Calculated properties

| Compound | Space group | Method | Result |
|---|---|---|---|
| LaPdAgSn₂ | P4/nmm | DFT (r2SCAN) | electrons per atom (filled shells, Ag 4d) 9.8; band centre from the Fermi level (filled shells, Ag 4d) -5.06 eV; electrons per atom (filled shells, Sn 5s) 1.4; band centre from the Fermi level (filled shells, Sn 5s) -7.63 eV; electrons per atom (filled shells, Sn 5p) 2.9; band centre from the Fermi level (filled shells, Sn 5p) -2.74 eV |
| Zr₄RhZn | P4/mmm | DFT (r2SCAN) | electrons per atom (filled shells, Zr 4d) 3.1; band centre from the Fermi level (filled shells, Zr 4d) -1.66 eV; electrons per atom (filled shells, Rh 4d) 8.4; band centre from the Fermi level (filled shells, Rh 4d) -2.98 eV; electrons per atom (filled shells, Zn 3d) 9.9; band centre from the Fermi level (filled shells, Zn 3d) -7.28 eV |
| Bi₂O₂(SO₄) | C2/c | DFT (r2SCAN) | electrons per atom (filled shells, Bi 6s) 1.8; band centre from the valence band top (filled shells, Bi 6s) -8.24 eV; electrons per atom (filled shells, Bi 6p) 1.2; band centre from the valence band top (filled shells, Bi 6p) -3.82 eV; electrons per atom (filled shells, S 3p) 1.2; band centre from the valence band top (filled shells, S 3p) -6.82 eV |
| Ti2Pd2GaBi | I-42d | DFT (r2SCAN) | electrons per atom (filled shells, Ga 4p) 2.6; band centre from the valence band top (filled shells, Ga 4p) -2.08 eV; electrons per atom (filled shells, Bi 6s) 1.7; band centre from the valence band top (filled shells, Bi 6s) -11.66 eV; electrons per atom (filled shells, Bi 6p) 3.7; band centre from the valence band top (filled shells, Bi 6p) -3.30 eV |
| La₃Ag₂Al | P3̄m1 | DFT (r2SCAN) | electrons per atom (filled shells, Al 3p) 2.2; band centre from the Fermi level (filled shells, Al 3p) -1.28 eV |
| Sr2NpHfO6 | C2/m | r2SCAN+U | electrons per atom (filled shells, O 2p) 5.0; band centre from the valence band top (filled shells, O 2p) -3.19 eV |
| Ag₂Zn₃Al₄ | P3m1 | DFT (r2SCAN) | electrons per atom (filled shells, Ag 4d) 9.8; band centre from the Fermi level (filled shells, Ag 4d) -5.44 eV; electrons per atom (filled shells, Zn 3d) 10; band centre from the Fermi level (filled shells, Zn 3d) -7.89 eV; electrons per atom (filled shells, Al 3p) 2.4; band centre from the Fermi level (filled shells, Al 3p) -4.39 eV |
| La₆PdAu₂N | P2₁/c | DFT (r2SCAN) | electrons per atom (filled shells, La 5d) 2.0; band centre from the Fermi level (filled shells, La 5d) -1.76 eV; electrons per atom (filled shells, La 4f) 0.2; band centre from the Fermi level (filled shells, La 4f) -1.99 eV; electrons per atom (filled shells, Pd 4d) 9.2; band centre from the Fermi level (filled shells, Pd 4d) -3.75 eV |
| Sc₂NiPt₉ | P4/mmm | DFT (r2SCAN) | electrons per atom (filled shells, Sc 3d) 1.9; band centre from the Fermi level (filled shells, Sc 3d) -3.18 eV; electrons per atom (filled shells, Ni 3d) 8.6; band centre from the Fermi level (filled shells, Ni 3d) -2.49 eV; electrons per atom (filled shells, Pt 5d) 9.0; band centre from the Fermi level (filled shells, Pt 5d) -3.45 eV |
| Ba2Sr2Pt | P4/mmm | DFT (r2SCAN) | electrons per atom (filled shells, Ba 5p) 6.0; band centre from the Fermi level (filled shells, Ba 5p) -14.17 eV; electrons per atom (filled shells, Pt 5d) 9.6; band centre from the Fermi level (filled shells, Pt 5d) -2.87 eV |
| V₉Cr₃B₈ | P2/m | DFT (r2SCAN) | electrons per atom (filled shells, V 3d) 3.9; band centre from the Fermi level (filled shells, V 3d) -2.48 eV; electrons per atom (filled shells, Cr 3d) 5.1; band centre from the Fermi level (filled shells, Cr 3d) -2.24 eV; electrons per atom (filled shells, B 2p) 2.7; band centre from the Fermi level (filled shells, B 2p) -3.99 eV |
| Bi₆ZnP₂O₁₄F₂ | C2/c | DFT (r2SCAN) | electrons per atom (filled shells, Bi 6s) 1.8; band centre from the valence band top (filled shells, Bi 6s) -8.07 eV; electrons per atom (filled shells, Bi 6p) 1.3; band centre from the valence band top (filled shells, Bi 6p) -3.32 eV; electrons per atom (filled shells, Zn 3d) 9.9; band centre from the valence band top (filled shells, Zn 3d) -4.14 eV |
| Ca₆Sb₂PS | P2₁/c | r2SCAN+rVV10 | electrons per atom (filled shells, S 3p) 5.4; band centre from the Fermi level (filled shells, S 3p) -4.77 eV |
| Mg₂SnSiP₄ | I4̄ | DFT (r2SCAN) | electrons per atom (filled shells, Sn 5s) 1.2; band centre from the valence band top (filled shells, Sn 5s) -7.83 eV; electrons per atom (filled shells, Sn 5p) 2.2; electrons per atom (filled shells, Si 3p) 2.4; electrons per atom (filled shells, P 3p) 4.2; band centre from the valence band top (filled shells, P 3p) -2.08 eV |
| K₃TlSc₂O₆ | C2/m | DFT (r2SCAN) | electrons per atom (filled shells, K 3p) 6.0; band centre from the valence band top (filled shells, K 3p) -12.29 eV; electrons per atom (filled shells, Tl 6s) 0.9; band centre from the valence band top (filled shells, Tl 6s) -5.03 eV; electrons per atom (filled shells, Tl 6p) 0.7; band centre from the valence band top (filled shells, Tl 6p) -2.41 eV |
| Sr₂GaTiO₆ | Fm3̄m | DFT (r2SCAN) | electrons per atom (filled shells, O 2p) 5.0; band centre from the Fermi level (filled shells, O 2p) -1.95 eV |
| SrAu₃Be | P4/nmm | DFT (r2SCAN) | electrons per atom (filled shells, Au 5d) 9.7; band centre from the Fermi level (filled shells, Au 5d) -4.67 eV |
| Lu₃Pt | Pnma | DFT (r2SCAN) | electrons per atom (filled shells, Lu 5d) 2.1; band centre from the Fermi level (filled shells, Lu 5d) -1.93 eV; electrons per atom (filled shells, Lu 4f) 14; band centre from the Fermi level (filled shells, Lu 4f) -5.11 eV; electrons per atom (filled shells, Pt 5d) 8.9; band centre from the Fermi level (filled shells, Pt 5d) -3.98 eV |
| CsKMg₂Bi₂ | P4mm | r2SCAN+rVV10 | electrons per atom (filled shells, Cs 5p) 6.0; band centre from the valence band top (filled shells, Cs 5p) -9.40 eV; electrons per atom (filled shells, K 3p) 6.0; band centre from the valence band top (filled shells, K 3p) -15.13 eV; electrons per atom (filled shells, Bi 6s) 1.8; band centre from the valence band top (filled shells, Bi 6s) -10.15 eV |
| EuPSe₃ | P2₁/c | r2SCAN+rVV10 | electrons per atom (filled shells, Eu 5d) 1.3; electrons per atom (filled shells, Eu 4f) 6.9; band centre from the valence band top (filled shells, Eu 4f) -0.08 eV; electrons per atom (filled shells, P 3p) 3.0; electrons per atom (filled shells, Se 4p) 4.4; band centre from the valence band top (filled shells, Se 4p) -3.87 eV |
| LaYRh₄ | F4̄3m | DFT (r2SCAN) | electrons per atom (filled shells, La 5d) 2.3; band centre from the Fermi level (filled shells, La 5d) -2.63 eV; electrons per atom (filled shells, La 4f) 0.2; band centre from the Fermi level (filled shells, La 4f) -1.90 eV; electrons per atom (filled shells, Y 4d) 2.0; band centre from the Fermi level (filled shells, Y 4d) -2.57 eV |
| HfIn₂ | Cmmm | DFT (r2SCAN) | electrons per atom (filled shells, Hf 5d) 3.2; band centre from the Fermi level (filled shells, Hf 5d) -2.12 eV; electrons per atom (filled shells, In 5s) 1.0; band centre from the Fermi level (filled shells, In 5s) -6.18 eV; electrons per atom (filled shells, In 5p) 2.1; band centre from the Fermi level (filled shells, In 5p) -3.69 eV |
| Sr₅Zn₃ | P4/mmm | DFT (r2SCAN) | electrons per atom (filled shells, Zn 3d) 10; band centre from the Fermi level (filled shells, Zn 3d) -7.13 eV |
| Mg8Ag6Al | R-3 | DFT (r2SCAN) | electrons per atom (filled shells, Ag 4d) 9.9; band centre from the Fermi level (filled shells, Ag 4d) -5.45 eV; electrons per atom (filled shells, Al 3p) 3.1; band centre from the Fermi level (filled shells, Al 3p) -2.80 eV |
| Fr3LaSb2O6 | P-3m1 | DFT (r2SCAN) | electrons per atom (filled shells, Sb 5p) 1.8; band centre from the valence band top (filled shells, Sb 5p) -2.79 eV; electrons per atom (filled shells, O 2p) 5.0; band centre from the valence band top (filled shells, O 2p) -1.83 eV |
| AuSbS | P2₁3 | DFT (r2SCAN) | electrons per atom (filled shells, S 3p) 4.7; band centre from the Fermi level (filled shells, S 3p) -4.18 eV |
| CaPt₅As₂ | Immm | DFT (r2SCAN) | electrons per atom (filled shells, Pt 5d) 9.0; band centre from the Fermi level (filled shells, Pt 5d) -3.61 eV; electrons per atom (filled shells, As 4s) 1.7; band centre from the Fermi level (filled shells, As 4s) -12.60 eV; electrons per atom (filled shells, As 4p) 3.6; band centre from the Fermi level (filled shells, As 4p) -5.53 eV |
| NaTlCd₂O₄ | I4/mmm | DFT (r2SCAN) | electrons per atom (filled shells, O 2p) 5.2; band centre from the valence band top (filled shells, O 2p) -2.12 eV |
| La₄Sb₃As | Cmmm | r2SCAN+rVV10 | electrons per atom (filled shells, La 5d) 1.9; electrons per atom (filled shells, La 4f) 0.2; band centre from the Fermi level (filled shells, La 4f) -1.17 eV; electrons per atom (filled shells, Sb 5s) 1.5; band centre from the Fermi level (filled shells, Sb 5s) -8.40 eV; electrons per atom (filled shells, Sb 5p) 3.8 |
| CuMn₂V₃(PO₄)₆ | P1 | r2SCAN+U | electrons per atom (filled shells, P 3p) 1.0; band centre from the valence band top (filled shells, P 3p) -6.79 eV; electrons per atom (filled shells, O 2p) 5.0; band centre from the valence band top (filled shells, O 2p) -4.63 eV |
| CaPd₄In | F4̄3m | DFT (r2SCAN) | electrons per atom (filled shells, Pd 4d) 9.4; band centre from the Fermi level (filled shells, Pd 4d) -2.75 eV; electrons per atom (filled shells, In 5s) 1.4; band centre from the Fermi level (filled shells, In 5s) -5.20 eV; electrons per atom (filled shells, In 5p) 2.0; band centre from the Fermi level (filled shells, In 5p) -3.19 eV |
| W(PO₄)₂ | P3̄m1 | r2SCAN+rVV10 | electrons per atom (filled shells, W 5d) 3.1; band centre from the valence band top (filled shells, W 5d) -5.81 eV; electrons per atom (filled shells, P 3p) 1.1; band centre from the valence band top (filled shells, P 3p) -5.42 eV; electrons per atom (filled shells, O 2p) 4.9; band centre from the valence band top (filled shells, O 2p) -3.26 eV |